monoclinic InVO<sub>2</sub>(SeO<sub>3</sub>)<sub>2</sub> (Pm, no. 6) by r²SCAN → percent change of axes for 1 percent of volume (a) 0.57, percent change of axes for 1 percent of volume (b) 0.05, percent change of axes for 1 percent of volume (c) 0.39
tetragonal W<sub>2</sub>B (I4/mcm, no. 140) by r²SCAN → percent change of axes for 1 percent of volume (a) 0.34, percent change of axes for 1 percent of volume (c) 0.32
β-InSe (P63/mmc) by r2SCAN+rVV10 → percent change of axes for 1 percent of volume (a) 0.20, percent change of axes for 1 percent of volume (c) 0.60
tetragonal Cu<sub>6</sub>TaNbS<sub>8</sub> (P-4m2, no. 115) by r²SCAN → percent change of axes for 1 percent of volume (a) 0.33, percent change of axes for 1 percent of volume (c) 0.33
Ba7Sn(BO3)6 (R-3) by r²SCAN → percent change of axes for 1 percent of volume (a) 0.45, percent change of axes for 1 percent of volume (c) 0.11
orthorhombic Ti<sub>5</sub>Si<sub>4</sub> (Pnma, no. 62) by r²SCAN → percent change of axes for 1 percent of volume (a) 0.32, percent change of axes for 1 percent of volume (b) 0.34, percent change of axes for 1 percent of volume (c) 0.33
Tl2TiO3 (Pnma) by r²SCAN → percent change of axes for 1 percent of volume (a) 0.36, percent change of axes for 1 percent of volume (b) 0.27, percent change of axes for 1 percent of volume (c) 0.38
tetragonal LiNi<sub>2</sub>P<sub>2</sub> (I4/mmm, no. 139) by r²SCAN → percent change of axes for 1 percent of volume (a) 0.40, percent change of axes for 1 percent of volume (c) 0.20
Ta2V3Si (P63/mmc) by r²SCAN → percent change of axes for 1 percent of volume (a) 0.40, percent change of axes for 1 percent of volume (c) 0.20
rhombohedral Gd<sub>6</sub>IrO<sub>12</sub> (R-3, no. 148) by r²SCAN → percent change of axes for 1 percent of volume (a) 0.32, percent change of axes for 1 percent of volume (c) 0.36
Ba2Cu2O3 (C2/m) by r²SCAN → percent change of axes for 1 percent of volume (a) 0.07, percent change of axes for 1 percent of volume (b) 0.42, percent change of axes for 1 percent of volume (c) 0.43
tetragonal Hg<sub>4</sub>BeSe<sub>5</sub> (I-4, no. 82) by r2SCAN+rVV10 → percent change of axes for 1 percent of volume (a) 0.36, percent change of axes for 1 percent of volume (c) 0.28